We ran r2SCAN on Al9 Mn3 Nb1 (P63/mmc) and found that its total spin moment per formula unit is 0.00 μB.
When Ba8 O18 (Fmmm) is calculated with r2SCAN, the total spin moment per formula unit is 0.00 μB.
When Pt1 V1 (P4/mmm) is calculated with r2SCAN, the total spin moment per formula unit is 0.00 μB.
When Fe1 Mg14 Ni1 O16 (Pmmm) is calculated with r2SCAN+U, the total spin moment per formula unit is 0.00 μB.
When Mg3 Sb4 Zn1 (P21) is calculated with r2SCAN+rVV10, the total spin moment per formula unit is 0.00 μB.
We ran r2SCAN+D3 on Bi1 Cd1 Cl1 Se2 (Pnma) and found that its total spin moment per formula unit is 0.00 μB.
When Be2 N3 V1 (Cc) is calculated with r2SCAN, the total spin moment per formula unit is 0.00 μB.
We ran r2SCAN on F11 Zn1 Zr2 (C2/c) and found that its total spin moment per formula unit is 1.00 μB.